First-principles data

Q: What does PET-OMat-S (machine-learned potential) give for Sc3BiN in Pm-3m?
A: The cell volume V (Z = 1) is 91.59 Å³.

Q: What does r2SCAN meta-GGA give for Ba4Pd3Au in Pmm2, #25?
A: The volume of the conventional unit cell is 251.8 Å³, the number of atoms in the cell is 8 and the volume per atom is 31.47 Å³.

Task: estimate the r2SCAN meta-GGA result for ScFeInAl4 in P4/mmm.
Answer: unit-cell volume 120.5 Å³ and number of formula units Z 1

Task: estimate the PET-OMat-S (machine-learned potential) result for chalcopyrite LiInS2 in I-42d, #122.
Answer: unit-cell volume (Z = 4) 373.3 Å³

Q: What does DFT (PBEsol) give for 3C-SiC?
A: The unit cell volume is 82.83 Å³, the number of atoms in the cell is 8 and the volume per atom is 10.35 Å³.

Task: estimate the vdW-DF2 result for Cs2AgAs in Cmcm, #63.
Answer: cell volume V 646.8 Å³ and number of atoms in the cell 16

Q: What does DFT (PBEsol) give for Mg13Se7S6 in R-3, #148?
A: The unit cell volume (hexagonal axes) is 1475 Å³ and the number of formula units Z is 3.

Q: What does r2SCAN meta-GGA give for RbGeICl2 in Cm, #8?
A: The volume of the conventional unit cell is 372.0 Å³ and the number of formula units Z is 2.

Task: estimate the r2SCAN meta-GGA result for LiBa2InS4 in C2, #5.
Answer: volume of the conventional unit cell 423.4 Å³ and number of atoms in the cell 16

Q: What does MACE-MPA-0 (machine-learned potential) give for LaSc2SbO6 in R32, #155?
A: The unit cell volume (hexagonal axes) is 402.7 Å³, the number of atoms in the cell is 30 and the volume per atom is 13.42 Å³.

Task: estimate the HSE06 hybrid DFT result for YAg16In7B8S32 in I-4, #82.
Answer: volume of the unit cell (128 atoms) 2618 Å³

Task: estimate the vdW-DF2 result for YHSe2 in P2_1/m, #11.
Answer: unit cell volume 211.5 Å³ and number of formula units Z 2